TlPdF3 [Pm-3m, #221]
functional: DFT (r2SCAN)
magnetic moment per atom: 0.0 Bohr magnetons per atom

LaSc2N3 [C2/m, #12]
functional: DFT (r2SCAN)
magnetic moment per atom: 0.0 Bohr magnetons per atom

Mn3Zn2Ge5 [Amm2, #38]
functional: DFT (r2SCAN)
magnetic moment per atom: 0.1 Bohr magnetons per atom

Bi3ReO8 [Ia-3, #206]
functional: hybrid DFT (HSE06)
magnetic moment per atom: 0.0 Bohr magnetons per atom

C15 ZrCo2 [Fd-3m]
functional: optB86b-vdW
magnetic moment per atom: 0.0 Bohr magnetons per atom

BaSbTeO6 [P312, #149]
functional: DFT (r2SCAN)
magnetic moment per atom: 0.1 Bohr magnetons per atom

Ag16Ga8Al7SbTe32 [I-4]
functional: DFT (PBEsol)
magnetic moment per atom: 0.0 Bohr magnetons per atom

Rb2KNbOF5 [I4mm, #107]
functional: DFT (r2SCAN)
magnetic moment per atom: 0.1 Bohr magnetons per atom

GdUIr2 [P21/m, #11]
functional: DFT (r2SCAN)
magnetic moment per atom: 2.3 Bohr magnetons per atom

Mg2Co3Ga, (10-10) film, about 8 Å thick (on the ordered crystal's own axes), with Ru for the outermost Co
functional: DFT (PBEsol)
magnetic moment per atom: 0.5 Bohr magnetons per atom

Ba5Mn5O13 [P4/m, #83]
functional: v2-sregTM
magnetic moment per atom: 0.8 Bohr magnetons per atom

YMn7O12 [Im-3, #204]
functional: DFT (r2SCAN)
magnetic moment per atom: 1.4 Bohr magnetons per atom

Ag2RhSiSe5 [P-1, #2]
functional: r2SCAN+rVV10
magnetic moment per atom: 0.0 Bohr magnetons per atom

Fe4PtNi [P6/mmm, #191]
functional: PBEsol+SOC
magnetic moment per atom: 1.4 Bohr magnetons per atom

VFe4Pd5 [P4/mmm, #123]
functional: DFT (r2SCAN)
magnetic moment per atom: 0.0 Bohr magnetons per atom

Ni4As3Se5 [R3, #146]
functional: DFT (r2SCAN)
magnetic moment per atom: 0.1 Bohr magnetons per atom

PbCu4(SeO3)4Br2 [C2/c, #15]
functional: DFT (r2SCAN)
magnetic moment per atom: 0.0 Bohr magnetons per atom

MnPd3O6 [Cmmm, #65]
functional: r2SCAN+U
magnetic moment per atom: 0.0 Bohr magnetons per atom

V3Ir2Ga3 [P-62m, #189]
functional: DFT (r2SCAN)
magnetic moment per atom: 0.0 Bohr magnetons per atom

BiNbO4 [P21/c, #14]
functional: r2SCAN+rVV10
magnetic moment per atom: 0.0 Bohr magnetons per atom

ordered NiSe0.5S0.5 [Pmmn, #59]
functional: r2SCAN+rVV10
magnetic moment per atom: 0.0 Bohr magnetons per atom

C18H20CuN6O14 [P-1, #2]
functional: r2SCAN+rVV10
magnetic moment per atom: 0.0 Bohr magnetons per atom

Sc2FeRh4SiB2 [P4/mbm]
functional: DFT (r2SCAN)
remark: the magnetic order is undecided
magnetic moment per atom: 0.0 Bohr magnetons per atom

MnTeO3 [P21/c, #14]
functional: hybrid DFT (HSE06)
remark: not the ground state
magnetic moment per atom: 1.0 Bohr magnetons per atom